Calculated properties

* WTaNb (Imma, orthorhombic): MS0 unit-cell volume 213.6 Å³, number of atoms in the cell 12
* Mo2Si (P-31m, trigonal): PET-OMAD-S (machine-learned potential) unit-cell volume (Z = 3) 155.2 Å³, volume per atom 17.25 Å³
* BaBS3 (P21/c, monoclinic): DFT (r2SCAN) unit-cell volume (Z = 4) 561.4 Å³
* AlGeSi3Te (R-3m): r²SCAN+rVV10 unit-cell volume (hexagonal axes, Z = 6) 855.7 Å³
* ordered In0.75Al0.25As (Amm2, orthorhombic): DFT-PBEsol unit-cell volume (16 atoms) 428.5 Å³, volume per atom 26.78 Å³
* BiInRb2Br6 (R3, rhombohedral): DFT (r2SCAN) unit-cell volume (hexagonal axes, 30 atoms) 1205 Å³
* Sc4CPSe2 (P2/m, monoclinic): DFT (r2SCAN) unit-cell volume (8 atoms) 144.0 Å³
* BiCsF6 (R-3, rhombohedral): DFT (r2SCAN) unit-cell volume (hexagonal axes, 24 atoms) 448.8 Å³, volume per atom 18.70 Å³